First-principles data

When Sr2ThZrN4 (P2/m) is calculated with DFT-r2SCAN, the energy offset between the first and second valence bands is 0.26 eV.

We ran HSE12s on Mn2CoZn (P4mm) (remark: doubtful) and found that its cell volume per atom is 16.4 A^3/atom.

When WPt3 (Pmmn) is calculated with DFT-r2SCAN, the cell volume per atom is 15.2 A^3/atom.

We ran DFT-r2SCAN on the Va_Rh^{0} defect in ScRhGe (Pnma) (Rh-rich) and found that its energy of formation is 2.62 eV.

We ran DFT-HSE06 on Pd2Al (I4/mcm) and found that its electronic density of states near the Fermi level (within about 0.2 eV) is 0.281 states/eV per atom.

We ran r2SCAN+rVV10 on C22H12S2 (P1) and found that its enthalpy of formation is 0.05 eV atom⁻¹.

When TbCd2Sn (P4/mmm) is calculated with r2SCAN+rVV10 (remark: 4f moments left out), the net magnetization is 0.00 μB/atom.

When the Va_O defect in Hf3GeO8 (P-43m) (site 4e at 0.7 0.7 0.7) is calculated with DFT-HSE06 (remark: further charges may be stable), the (2+/0) level relative to the valence band maximum is 2.88 eV, the (2+/0) level's depth below the conduction band minimum is 3.22 eV, the (0/2-) level relative to the valence band maximum is 5.59 eV and the (0/2-) level's depth below the conduction band minimum is 0.52 eV.

We ran DFT-r2SCAN on Ni5Cu6 (C2/m) and found that its elastic tensor component C11 is 300 GPa, its elastic tensor component C12 is 160 GPa, its elastic tensor component C13 is 95.9 GPa, its elastic tensor component C22 is 240 GPa, its elastic tensor component C23 is 160 GPa and its elastic tensor component C33 is 306 GPa.

When CaLa5Ga6 (Cmmm) is calculated with DFT-r2SCAN, the width of the energy range where the principal components of Re ε differ in sign is 0.00 eV and the mean imaginary dielectric constant ε₂ due to interband transitions at wavelengths of 800 to 2500 nm is 32.

We ran DFT-HSE06 on CoPt3 (Pmmm) and found that its enthalpy of formation is -0.30 eV atom⁻¹.

When FrSbCl4 (C2/m) is calculated with r2SCAN+rVV10 shifted to the HSE06 gap, the zero-frequency electronic refractive index is 1.94, the high-frequency dielectric constant ε_∞ is 3.78, the real refractive index (589 nm) is 2.00, the static electronic birefringence is 0.129, the optical anisotropy Δn (589 nm) is 0.150 and the V-number is 22.